Simulation summary

Calculations on amorphous Ca0.7Zr0.2Mg0.05P0.05 alloy with r²SCAN (remark: a learned potential made the glass; the alloy has partly unmixed; this method failed its lab check) yield a thermal conductivity at 100 K of 2.27 W/(m·K), a thermal conductivity at 150 K of 3.26 W/(m·K), a thermal conductivity at 200 K of 4.24 W/(m·K), a thermal conductivity at 250 K of 5.21 W/(m·K), a thermal conductivity at 400 K of 8.11 W/(m·K) and a thermal conductivity at 500 K of 10.0 W/(m·K).

With r²SCAN, we obtain for a-Zr0.72Ti0.18N0.1 (remark: a learned potential made the glass; some cells are partly ordered; this method failed its lab check) a thermal conductivity at 600 K of 9.07 W/(m·K).

Calculations on amorphous Zr0.54Cu0.46 alloy with r²SCAN (remark: a learned potential made the glass; this method failed its lab check) yield a thermal conductivity at 100 K of 1.94 W/(m·K), a thermal conductivity at 150 K of 2.74 W/(m·K), a thermal conductivity at 200 K of 3.51 W/(m·K), a thermal conductivity at 250 K of 4.27 W/(m·K), a thermal conductivity at 400 K of 6.56 W/(m·K) and a thermal conductivity at 500 K of 8.11 W/(m·K).